Computed values

- Cu₄₈Sn₁₅Sb (Fmm2): r2SCAN formation energy 0.03 eV per atom
- amorphous Ge₃₃.₃₃O₆₆.₆₇ (at.%), substitutional silicon impurity at the germanium site: HSE06 (remark: this method failed its lab check; a learned potential made the glass; the carrier often lies away from the defect; often metastable) standard deviation over sites of the transition level above valence band (0/-2) 0.33 eV
- MnPt₉In₂ (P4/mmm): r2SCAN quadrupole coupling size (In) 11.0 MHz, highest NQR line (In) 1.83 MHz
- Na3Ba3Bi2As (P-62m): r2SCAN+rVV10 electron density of states mass 0.17 m_e, effective density of conduction states at 300 K 1.8e+18 per cm³, distance to the next conduction band 0.26 eV, hole mass 0.31 m_e, hole density of states mass 0.46 m_e, effective density of valence states at 300 K 7.9e+18 per cm³
- CoAl₂O₄(111)/MgB₉N(0001) junction: r2SCAN+rVV10 work of separation 2.17 J/m², shortest distance across 1.47 Å, interface dipole 0.48 eV
- CsRb₂KAu₄ (R3̄m): r2SCAN volume 34.6 Å³ per atom
- NbVO5 (Pnma), (101) surface, ending in O over 2 O and V: r2SCAN outer atoms move out from slab middle (O) 0.09 Å
- Sm₃OsO₇ (Cmcm): r2SCAN electron mass (along c) 0.59 m_e, electron mass (along a) 5.3 m_e, electron mass (along b) 10 m_e
- Y₂TiIr₃Si₄ (P4̄m2): r2SCAN mean Bader basin volume (Y) 14.6 Å³, mean Bader basin volume (Ti) 10.7 Å³, mean Bader basin volume (Ir) 25.6 Å³, mean Bader basin volume (Si) 13.4 Å³
- KBiSe₂ (P4/mbm), lattice fixed to that of KAuSe₂: r2SCAN density of states within about 0.2 eV of the Fermi level 0.564 states/eV per atom, elastic constant C11 53.20 GPa, elastic constant C12 4.16 GPa, elastic constant C13 5.82 GPa, elastic constant C33 90.82 GPa, elastic constant C44 -8.34 GPa
- wurtzite AlN (P63mc), C on N's site next to Sc on Al's site: r2SCAN metastable transition level above valence band (+3/+2) -0.05 eV, metastable transition level above valence band (+2/+1) -0.45 eV, metastable transition level above valence band (+1/0) 0.03 eV
- MgHfZr₄N₆ (Cmmm): r2SCAN bulk modulus 251 GPa